Simulation summary

| compound | symmetry | functional | remark | maximum-to-minimum directional phonon thermal conductivity ratio at 300 K from r²SCAN+U | lowest directional κL at 300 K (r²SCAN+U) [W/mK] | orientation-averaged phonon thermal conductivity at T = 300 K from r²SCAN+U Boltzmann transport calculations [W/mK] |
|---|---|---|---|---|---|---|
| CuZn2V2O8 | P-1, triclinic | Boltzmann equation in r2SCAN+U | without scattering by spins | 1.93 | 3.88 | 5.78 |
| CaCo5O10 | P-1, triclinic | Boltzmann equation in r2SCAN+U | without scattering by spins | 9.4 | 4.26 | 27.24 |